| Formula | Space group | System | Functional | Remark | Result |
|---|---|---|---|---|---|
| molybdenum nickel boride MoNiB | Pnma | - | a learned potential, quasi-harmonic to first order, on a structure that the potential relaxed and DFT didn't | - | thermal expansion coefficient along the c axis at 300 K from a machine-learned potential 8.7 10⁻⁶/K |
| barium perrhenate | I-4m2 | - | HSE06 hybrid DFT | - | theoretical bandgap energy 5.6 eV |
| cesium potassium cadmium phosphide Cs2KCd3P3 | P4/nmm | - | HSE06 hybrid DFT | - | theoretical E_g^dir 1.19 eV |
| sodium iron molybdenum oxide Na2Fe2MoO5 | P21 | - | r²SCAN+U | - | volume per atom 11 Å³/atom |
| L12 LaPd3 | - | - | DFT (PBE) | - | formation enthalpy -0.8 eV atom⁻¹ |
| AlSiSe3 | R-3 | - | r²SCAN+rVV10 | - | electron density-of-states effective mass 0.20 m₀; effective electron mass m_n* in the direction of lowest mass 0.16 m₀; largest principal value of the conduction-band effective mass tensor 0.38 m₀; energy of the next band above the CBM at the same k-point, relative to the CBM 1.00 eV; DOS effective mass m_d* for holes 2.83 m₀; smallest principal effective mass of holes 0.84 m₀ |
| yttrium indium selenide YInSe2 | R-3m | - | r2SCAN meta-GGA | - | volume per atom 29 Å³/atom |
| niobium carbide | P63/mmc | on the lattice of NbN | WC | doubtful | average electron speed at the Fermi level 4.421 10⁵ m/s |
| Na3Sr2IrO6 | C2/m | - | r2SCAN meta-GGA | - | volumetric mass density 5.28 g/cc; energy relative to competing phases 55 meV per atom; cohesive energy (E_coh) 4.50 eV atom⁻¹ |
| TlSc(SO4)2 | P-3m1 | - | r²SCAN, of the electrons alone, at long wavelengths | - | birefringence 0.019; index of refraction (n) 1.684 |
| potassium sodium manganese phosphide KNaMn4P4 | P4/mmm | double counting: fixed, kelvin: 600 | PBEsol+DMFT at 600 K with a fixed double counting, paramagnetic | - | DMFT spectral gap in the paramagnetic state 0.0 eV; maximum persistent local magnetic moment along one axis in the paramagnetic state (DMFT) 3.0 μ_B; maximum DMFT instantaneous local moment √⟨m_z²⟩ 3.28 μ_B |
| LiBiTe2 | Fdd2 | - | r²SCAN+D4 | - | total magnetic moment per atom 0.0 μB per atom |
| tantalum molybdenum sulfide Ta2MoS6 | P63/mcm | - | DFT (PBE) | - | total magnetic moment per atom 0.0 μB per atom |
| aluminum antimonide | R-3m | 2D sheet, 1 layer | PBE+D3(BJ) | - | energy of cleavage 0.7 J/m^2 |
| MoIr3 | P-6m2 | - | LDA (VWN) | - | theoretical bandgap energy 0.0 eV |
| Cs2O2 | Immm | - | G0W0 with spin-orbit coupling | - | theoretical bandgap energy 3.9 eV |
| calcium lead fluoride CaPb3F8 | I4/mmm | - | r2SCAN meta-GGA | - | formation enthalpy -3.0 eV atom⁻¹ |
| gold(I) nitride | Pm-3m | - | r2SCAN meta-GGA | - | total (electronic + ionic) dielectric constant 13 |
| sodium lanthanum magnesium antimonide NaLaMgSb2 | P21/m | - | r2SCAN meta-GGA | - | volume per atom 31 Å³/atom |
| La4Ge4Br | I-4m2 | - | r²SCAN+rVV10 | - | formation enthalpy -1.1 eV atom⁻¹ |
| sodium cobalt iron oxide Na2CoFe2O5 | Cc | - | r2SCAN meta-GGA | - | theoretical E_g^dir 1.01 eV |
| GdTi3(BO3)4 | R32 | - | r2SCAN meta-GGA | - | maximum local magnetic moment 6.87 μ_B; magnetization 0.22 T; energy by which FM order is favored over the best competing order 0.0 meV per magnetic atom |
| WSSe | P-3m1 | sheet, 3 layers | PET-OMat-S+D3(BJ) (machine-learned potential) | - | energy of cleavage 0.6 J/m^2 |
| PrBi2O4I | P4/mmm | - | DFT (PBE) | - | formation enthalpy -1.8 eV atom⁻¹ |